DFT results

Task: estimate the r2SCAN result for BiSr4O7 (space group P21).
Answer: bulk modulus K 87 GPa